Computed values

MoW3S8 (R3m) | r2SCAN+D3(BJ) | unit cell volume (hexagonal axes) 645.2 Å³ | number of atoms in the cell 36 | volume per atom 17.92 Å³